Calculated properties

At the r2SCAN+rVV10 level, Al6In8ZnSiP16(112) surface (space group P-4) shows a surface energy of 0.99 J/m2.

At the r²SCAN level, BaRhS2O8 (space group P-1) shows a nearest neighbours (S–O) of 1.46 Å, a nearest neighbours (Rh–O) of 2.05 Å and a nearest neighbours (Ba–O) of 2.69 Å.